formula	space group	system	method	remark	enthalpy of formation [eV per atom]	lab value
TaCu2	P6_3/mmc, no. 194	-	PET-OMat-S (machine-learned potential)	-	0.23	-
Mn6GePo4	I4/mmm, no. 139	-	r²SCAN+rVV10	-	-0.28	-
CaCu2O4	I4_1/a, no. 88	-	r²SCAN+rVV10	-	-1.55	-
ordered Cs0.5Rb0.5F2	I4_1/amd, no. 141	-	PBEsol	-	-1.78	-
TaHTe2	R3m, no. 160	-	r²SCAN+rVV10	-	-0.48	-
ordered Hf0.25Zr0.75S2	Pm, no. 6	-	HSE06+D3(BJ)	-	-1.86	-
GdAg2	I4/mmm, no. 139	-	revPBE+D3	-	-0.27	-
HfZr3Ti5	P-6m2	-	r2SCAN	-	0.03	-
TaSeCl	P21/m	-	r²SCAN+rVV10	-	-1.20	-
Cs2MnBr4	I4/mmm	-	LDA	not the ground state; doubtful: it includes the strain energy of another functional's geometry	-1.52	-
Cd3ZnTe4	Pm	-	AM05	doubtful: it includes the strain energy of another functional's geometry	-0.40	-
α-calcium tetraborate	-	-	vdW-DF2	-	-2.82	formation enthalpy -3488 kJ/mol (298 K)
silver metasilicate	P2_1/c, no. 14	-	r2SCAN	-	-1.55	-
MnSnF6	R-3, no. 148	-	LDA	not the ground state; doubtful: it includes the strain energy of another functional's geometry	-2.54	-
Au4S	P-43m, no. 215	ISPIN = 1	r²SCAN+rVV10	-	0.04	-
magnesium imide	P-3m1, no. 164	ISPIN = 1	r2SCAN	-	-0.71	-